Simulation summary

Calculations on Y₂ScRhGa₃Sn₂ (Amm2) with r²SCAN yield an E_form of -0.8 eV per atom.

Calculations on holes in the valence band of RhBO₃ (R3̄c) with HSE06+SOC yield a S at carrier concentration 1e+18 cm⁻³ and T = 300 K of 795 μV/K, a S at carrier concentration 1e+19 cm⁻³ and T = 300 K of 596 μV/K, a S at carrier concentration 1e+20 cm⁻³ and T = 300 K of 398 μV/K and a S at carrier concentration 1e+21 cm⁻³ and T = 300 K of 204 μV/K.

With r²SCAN, we obtain for La2AuO4 (I4/mmm) an interband ε2 at 3 eV of 0.65 and an interband ε2 at 5 eV of 2.4.

With r²SCAN, we obtain for CaMgPd (Pnma) an energy below which phonons contribute half of the electrical resistivity at 77 K of 10 meV.

With r2SCAN+rVV10, we obtain for grumiplucite (Bi2HgS4) (C2/m) a root-mean-square displacement of sulfur atoms along a at 298 K of 0.111 Å, a r.m.s. amplitude of vibration of sulfur parallel to the b axis at 298 K of 0.108 Å and a root-mean-square displacement of sulfur along the c axis at 298 K of 0.114 Å.

With r2SCAN+SOC, we obtain for holes in the valence band of rubidium copper oxide (Rb₃CuO₂) (P2₁/c) (remark: The undoped crystal's own electrons and holes change the coefficient by 10 μV/K or more up to 10¹⁸ per cm³ at 900 K, and the second set's often at heavier doping and lower temperature too. Those values hang on the gap, and on giving electrons and holes the same relaxation time. r2SCAN usually makes a gap too narrow. HSE06 gives these bands a gap of 3.05 eV; The holes are so heavy that they may hop rather than move in bands, which the calculation assumes) a S at carrier concentration 1e+18 cm⁻³ and T = 600 K of 849 μV/K, a S at carrier concentration 1e+19 cm⁻³ and T = 600 K of 651 μV/K, a S at carrier concentration 1e+20 cm⁻³ and T = 600 K of 452 μV/K and a S at carrier concentration 1e+21 cm⁻³ and T = 600 K of 254 μV/K.

Calculations on intermetallic W₂Nb₃Ni (Pmmm) with HSE06 yield a volume of 16 Å³ per atom.

With r²SCAN, we obtain for intermetallic Cr₄RhIr₇ (P1̄) a chromium 3d density of states at the Fermi energy per eV per chromium atom of 0.74, a rhodium 4d density of states at the Fermi energy per eV per rhodium atom of 0.85 and an iridium 5d density of states at the Fermi energy per eV per iridium atom of 0.67.

With r²SCAN, we obtain for a (010)-oriented surface of intermetallic Pt₃Cd (Cmmm) (half a layer of Pt termination above PtCd) a work function of 5.0 eV.

Calculations on Ga₄P₃As (P3m1) ((112̄0)-plane biaxial strain: +1%, cell clamped out of plane) with r²SCAN yield a lowest optical-branch frequency at the BZ center (negative for an imaginary mode) of 59.80 1/cm, a mean clamped-ion dielectric constant of 9.717 and a static refractive index n(0) averaged over directions of 3.117.

With HSE06, we obtain for Zn2SiS4 (I-4) a computed band gap Eg of 3.9 eV.

In experiments on MgS (Fm-3m), the formation enthalpy is -346 kJ/mol (298.15 K). Calculations on wurtzite MgS (P6₃mc) with r2SCAN+rVV10 yield an E_form of -1.7 eV per atom.

Calculations on Cs2PbO3 (Cmcm) with r2SCAN shifted to the HSE06 gap yield a static index of refraction (electronic only) of 1.93, a high-frequency dielectric constant of 3.73, an index of refraction at 589 nm of 2.02, a Δn(λ → ∞) of 0.029, an optical anisotropy Δn (589 nm) of 0.043 and a νd of 13.

With r²SCAN, we obtain for intermetallic MoMnCo₆ (Pmm2) a ρλ figure of merit along the worst transport axis of 31.6 ×10⁻¹⁶ Ω m².

Calculations on negative charge carriers (e⁻) in lithium tantalum niobium oxide (Li₂TaNbO₆) (R3) with HSE06+SOC yield a S at carrier concentration 1e+18 cm⁻³ and T = 300 K of -709 μV/K, a S at carrier concentration 1e+19 cm⁻³ and T = 300 K of -511 μV/K, a S at carrier concentration 1e+20 cm⁻³ and T = 300 K of -317 μV/K and a S at carrier concentration 1e+21 cm⁻³ and T = 300 K of -145 μV/K.

With r²SCAN, we obtain for LaAu2ZnSi (I-4m2) a L* value of 82, an a* coordinate in CIELAB color space of -3, a CIELAB b* (+ yellow, − blue) of 7 and a CIE 1976 a,b chroma of 8.